First-principles data

| crystal | symmetry | theory | mass-specific isochoric heat capacity at 298 K [J g⁻¹ K⁻¹] |
|---|---|---|---|
| B6Ba7O18Zr | #148 | DFT (r2SCAN) | 0.397 |
| K6Pb2O5 | P-1 | DFT (r2SCAN) | 0.405 |
| Sr(OH)I | Pnma | DFT (r2SCAN) | 0.344 |
| Gd3CuSiS7 | P63 | DFT (r2SCAN) | 0.340 |
| ordered Mg0.75Cd0.25S | #215 | DFT (r2SCAN) | 0.565 |
| defect chalcopyrite Al2CdTe4 | - | r2SCAN+rVV10 | 0.242 |
| Cu3AuS2 | P1 | DFT (r2SCAN) | 0.306 |
| ceria (cerium dioxide) | - | DFT (r2SCAN) | 0.359 |